Computed values

| formula | symmetry | functional | remark | result |
|---|---|---|---|---|
| In2CaP2 | P63/mmc | r2SCAN+rVV10 | - | net magnetic moment 0.00 μB per formula unit |
| FeMn | Pm-3m | LDA | other calculations of this phase find no net moment | total magnetic moment 2.90 μB per formula unit |
| Re4SSeTe6 | P3m1 | HSE06 | doubtful; another spin order may be lower | total magnetic moment 2.96 μB per formula unit |
| Li2ZnSnS4 | I-4 | r2SCAN+rVV10 | - | total spin moment per formula unit 0.00 μB |